DFT results

Within r²SCAN+rVV10, orthorhombic RbAg2I3 (space group Cmcm, #63) is found to have a conventional cell volume (Z = 4) of 905.5 Å³.
WSe3 (space group P21/m) was studied in r²SCAN+rVV10, where its conventional cell volume equals 165.4 Å³ and its number of formula units Z equals 2.